First-principles data

HSE06 gives Cl6K2LiTl3 (C2/m) a calculated least direct gap of 4.45 eV, a calculated band gap with spin-orbit coupling of 4.04 eV and a calculated least direct gap with spin-orbit coupling of 4.26 eV.